Within DFT (r2SCAN), BaCaB4O8 in C2, no. 5 is found to have a cell volume of 349.4 Å³, a number of formula units Z of 2 and a volume per atom of 12.48 Å³.